formula, symmetry, method, result
Ca3Ni8In, R3m, DFT (PBEsol), "cell volume (hexagonal axes, 36 atoms) 515.3 Å³; volume per atom 14.32 Å³"
19H-silicon carbide, -, GFN1-xTB (tight binding), volume of the unit cell (38 atoms) 429.1 Å³
GaKSe₂, "I4̄2d, no. 122", DFT (r2SCAN), cell volume 461.6 Å³; number of atoms in the cell 16
Mg₃O₄Zn, "Pm3̄m, no. 221", PET-MAD-S 1.6 (machine-learned potential), conventional cell volume 75.11 Å³; number of atoms in the cell 8; volume per atom 9.389 Å³
Mg4SbPN6, Cm, DFT (PBEsol), conventional cell volume (24 atoms) 292.9 Å³; volume per atom 12.21 Å³
ZrV2Mn, Immm, DFT (PBEsol), volume of the unit cell 114.3 Å³; number of formula units Z 2
pyrochlore O₇Os₂Pb₂, -, DFT (r2SCAN), cell volume V (88 atoms) 1147 Å³
ClK₃Se₃, "Amm2, no. 38", r2SCAN+rVV10, volume of the unit cell 438.1 Å³; number of atoms in the cell 14
CsN₂V, "Fd3̄m, no. 227", hybrid DFT (HSE06), cell volume V (Z = 8) 566.1 Å³
Al₃InRh₄, "P4/mmm, no. 123", DFT (r2SCAN), cell volume V 112.8 Å³; number of atoms in the cell 8
AcCsF₄, "R3̄m, no. 166", vdW-DF3-opt2, "unit cell volume (hexagonal axes, Z = 3) 391.9 Å³; volume per atom 21.77 Å³"
BaSr3Nb2Mo2O12, P-4, r2SCAN+rVV10, unit cell volume 261.6 Å³; number of formula units Z 1; volume per atom 13.08 Å³
Co₄RhTi₅, "P4/mmm, no. 123", DFT (r2SCAN), volume of the unit cell 136.4 Å³; number of formula units Z 1
hexagonal diamond tin, -, MACE-MPA-0 (machine-learned potential), conventional cell volume 142.3 Å³; number of atoms in the cell 4; volume per atom 35.57 Å³
PuSb, Fm-3m, BEEF-vdW, volume of the unit cell 254.0 Å³; number of formula units Z 4
CsKLi₂O₂, "Cm, no. 8", DFT (PBEsol), unit cell volume 211.8 Å³; number of atoms in the cell 12